Computed values

monoclinic SnGe3SeSTe2 in Pm by PBEsol → volume of the conventional unit cell 393.2 Å³, number of formula units Z 2
α-bismuth orthoniobate by r2SCAN+rVV10 → conventional cell volume (24 atoms) 330.7 Å³
cubic Pb2TiReO6 in Fm-3m by PBEsol → cell volume 488.2 Å³, number of formula units Z 4
bromargyrite (silver monobromide) by vdW-DF-cx → unit-cell volume 186.0 Å³, number of atoms in the cell 8